First-principles data

Crystal, Symmetry, System, Functional, Remark, Result
Ti3InN, Pm-3m, (100) surface, r2SCAN meta-GGA, -, adsorption energy of H by r2SCAN -0.744 eV
Ca2FeAl2Si3O13, P21/m, -, r2SCAN+U shifted to the HSE06 gap, -, calculated onset above band gap 0.03 eV; onset of direct absorption at 10 per μm 2.64 eV; direct absorption at 589 nm 0.32 per μm; efficiency of an ideal solar cell 0.5 μm thick by direct absorption 16.4 %
zinc-blende gallium(III) arsenide, -, B–Sn complex (B_Ga–Sn_Ga), r2SCAN meta-GGA, -, binding energy (positive if they attract) (B_Ga(0) + Sn_Ga(+1) → B_Ga–Sn_Ga(+1)) 0.04 eV
Cd(NH₃)₂B₆O₁₀N₂H₆, Fdd2, -, r2SCAN meta-GGA, -, r2SCAN gap without the coupling 4.93 eV
MoAl₅, P6₃22, -, r2SCAN meta-GGA, -, vibrational free energy (50 K) 49 meV/atom; vibrational free energy (100 K) 48 meV/atom; vibrational free energy (200 K) 38 meV/atom; vibrational free energy (298 K) 19 meV/atom; vibrational free energy (600 K) -78 meV/atom; vibrational free energy (1000 K) -264 meV/atom
V₁.₅Nb₀.₅O₅, C2/c, random mixed crystal, HSE06 hybrid DFT, -, calculated band gap with spin-orbit coupling 2.94 eV; calculated least direct gap 3.15 eV; calculated gap bowing 0.40 eV
Y3AuZn, Cmcm, -, r2SCAN meta-GGA, "metallic, and in good metals electrons carry most of the heat", bulk over shear modulus 2.11; longitudinal sound speed 3.91 km/s; transverse sound speed 2.11 km/s; mean sound speed 2.35 km/s; Debye temperature 240 K; minimum lattice thermal conductivity 0.53 W/(m K)
BiCuNiO₄, Imma, -, r2SCAN+U, -, "electrons per atom (filled shells, Ni 3d) 8.2; band centre from the Fermi level (filled shells, Ni 3d) -3.51 eV; electrons per atom (filled shells, O 2p) 5.0; band centre from the Fermi level (filled shells, O 2p) -4.01 eV"
Mg₃CuAg₂, P4/mmm, -, r2SCAN meta-GGA, -, mean Bader charge (Mg) 1.55 e; mean Bader charge (Cu) -1.63 e; mean Bader charge (Ag) -1.51 e
HfIn, Cmcm, (061) surface, DFT (PBEsol), -, work function 4.43 eV
CuPdBiSe3, P212121, -, HISS, -, calculated band gap 1.32 eV
CsKPbO3, Cmcm, -, r2SCAN meta-GGA, -, field gradient Vzz (Cs) 12.6 ×10²¹ V/m²; field gradient's asymmetry (Cs) 0.42; quadrupole coupling size (Cs) 1.04 MHz; highest NQR line (Cs) 0.219 MHz; field gradient Vzz (K) -1.71 ×10²¹ V/m²; field gradient's asymmetry (K) 0.57
arsenopyrite-type RuSbS, -, "O substitutional on S (O_S), in the growth that favours it most", r2SCAN with HSE06 band edges, further charges may be stable, formation energy with Fermi level at valence band top (charge 0) 1.44 eV; formation energy with Fermi level at valence band top (charge -1) 2.67 eV; formation energy with Fermi level at valence band top (charge -2) 4.06 eV
Ca₃Cu₂Sn₃, Cmcm, -, r2SCAN meta-GGA, -, unscreened plasma energy of free electrons 3.45 eV; least unscreened plasma energy over polarisations 2.79 eV; lowest plasmon 12.75 eV; sunlight absorbed by an opaque piece 49 %; daylight through a 10 nm film 24 %; width of hyperbolic range 0.00 eV
Gd₃NbO₇ (100) on top of Ta₃N₅ (001), -, -, r2SCAN+rVV10 with HSE06 band edges, 4f levels left out, valence offset (film less substrate) -1.66 eV; conduction offset (film less substrate) 0.361 eV
Ag₆(BO₄)(SO₄), I4₁/amd, -, r2SCAN meta-GGA, -, absorption of a small sphere in water (400 to 700 nm) 6.6 μm²/μm³; absorption of a small sphere in water (700 to 1350 nm) 4.5 μm²/μm³